compound, space group, method, result
MoFe3Co, P1, GGA-PBEsol, volume 12 Å³/atom
RbNaB2Cl8, R-3m, r²SCAN+rVV10, formation energy -1.6 eV/atom